DFT results

Ti2Ni3Sn2 (space group R3m); r²SCAN; energy above hull: 68 meV/atom; cohesive energy: 4.72 eV/atom; states at Fermi level: 0.49 per eV per atom; unenhanced Sommerfeld coefficient: 8.05 mJ/(mol K²); density: 7.86 g/cm³; formation energy with spin-orbit coupling: -0.457 eV/atom
BaCa₂RuO₅ (space group Immm, orthorhombic); r²SCAN; energy above hull: 39 meV/atom; cohesive energy: 5.51 eV/atom; states at Fermi level: 0.10 per eV per atom; unenhanced Sommerfeld coefficient: 2.07 mJ/(mol K²); density: 5.29 g/cm³
SrCa₂Mg₃ (space group P4/mmm, tetragonal); r²SCAN; energy above hull: 34 meV/atom; cohesive energy: 1.92 eV/atom; states at Fermi level: 0.85 per eV per atom; unenhanced Sommerfeld coefficient: 11.94 mJ/(mol K²); density: 2.01 g/cm³
Ta₇Fe₃B₈ (space group P6/mmm, hexagonal); r²SCAN; energy above hull: 0.0 meV/atom; cohesive energy: 7.36 eV/atom; states at Fermi level: 0.23 per eV per atom; unenhanced Sommerfeld coefficient: 9.7 mJ/(mol K²); density: 12.9 g/cm³; formation energy with spin-orbit coupling: -0.739 eV/atom
Cu₅Zn₃ (space group Cmmm, orthorhombic); r²SCAN; energy above hull: 5 meV/atom; cohesive energy: 3.07 eV/atom; states at Fermi level: 0.27 per eV per atom; unenhanced Sommerfeld coefficient: 5.04 mJ/(mol K²); density: 8.75 g/cm³
NaBeTiTe₃ (space group P2₁/m, monoclinic); r2SCAN+rVV10; energy above hull: 55 meV/atom; cohesive energy: 3.66 eV/atom; states at Fermi level: 0.15 per eV per atom; unenhanced Sommerfeld coefficient: 2.04 mJ/(mol K²); density: 4.89 g/cm³; formation energy with spin-orbit coupling: -0.743 eV/atom
Sr₂Al₇Ge (space group P4mm, tetragonal); r²SCAN; energy above hull: 34 meV/atom; cohesive energy: 3.55 eV/atom; states at Fermi level: 0.31 per eV per atom; unenhanced Sommerfeld coefficient: 7.4 mJ/(mol K²); density: 3.30 g/cm³
BaSbAs₂ (space group C2/m, monoclinic); r2SCAN+rVV10; energy above hull: 0.0 meV/atom; cohesive energy: 3.56 eV/atom; states at Fermi level: 0.05 per eV per atom; unenhanced Sommerfeld coefficient: 0.52 mJ/(mol K²); density: 5.73 g/cm³; formation energy with spin-orbit coupling: -0.777 eV/atom
La₃GeSb (space group Cmcm, orthorhombic); r2SCAN+rVV10; energy above hull: 80 meV/atom; cohesive energy: 4.93 eV/atom; states at Fermi level: 0.70 per eV per atom; unenhanced Sommerfeld coefficient: 8.30 mJ/(mol K²); density: 6.29 g/cm³; formation energy with spin-orbit coupling: -1.026 eV/atom
Sr4Ti3NbO12 (space group Im-3m); r2SCAN+U; energy above hull: 4 meV/atom; states at Fermi level: 0.21 per eV per atom; unenhanced Sommerfeld coefficient: 9.8 mJ/(mol K²); density: 5.27 g/cm³
MgPtAl3 (space group Pnma); r²SCAN; energy above hull: 73 meV/atom; cohesive energy: 4.19 eV/atom; states at Fermi level: 0.25 per eV per atom; unenhanced Sommerfeld coefficient: 2.95 mJ/(mol K²); density: 5.63 g/cm³; formation energy with spin-orbit coupling: -0.549 eV/atom
Rh₂SiAs (space group Pmc2₁, orthorhombic); r²SCAN; energy above hull: 44 meV/atom; cohesive energy: 5.31 eV/atom; states at Fermi level: 0.15 per eV per atom; unenhanced Sommerfeld coefficient: 1.44 mJ/(mol K²); density: 8.71 g/cm³